First-principles data

r²SCAN+U run on CoZnCa3O6 (C2/c) finished: Cv (T = 50 K) = 23 J/(mol K), Cv (T = 100 K) = 86 J/(mol K), Cv (T = 200 K) = 176 J/(mol K), Cv (T = 298 K) = 219 J/(mol K), Cv (T = 600 K) = 258 J/(mol K), Cv (T = 1000 K) = 268 J/(mol K)
r²SCAN run on AgYSrSe2S (Cmcm) finished: Cv (T = 50 K) = 61.2 J/(mol K), Cv (T = 100 K) = 109.2 J/(mol K), Cv (T = 200 K) = 136.8 J/(mol K), Cv (T = 298 K) = 143.4 J/(mol K), Cv (T = 600 K) = 148.2 J/(mol K), Cv (T = 1000 K) = 148.8 J/(mol K)
r²SCAN run on Pd3Sr2O8 (R-3m) finished: Cv (T = 50 K) = 34 J/(mol K), Cv (T = 100 K) = 91 J/(mol K), Cv (T = 200 K) = 190 J/(mol K), Cv (T = 298 K) = 246 J/(mol K), Cv (T = 600 K) = 300 J/(mol K), Cv (T = 1000 K) = 316 J/(mol K)
r²SCAN run on BiGeSbO6 (P312) finished: Cv (T = 50 K) = 29.7 J/(mol K), Cv (T = 100 K) = 68.4 J/(mol K), Cv (T = 200 K) = 130.5 J/(mol K), Cv (T = 298 K) = 167.4 J/(mol K), Cv (T = 600 K) = 207.0 J/(mol K), Cv (T = 1000 K) = 217.8 J/(mol K)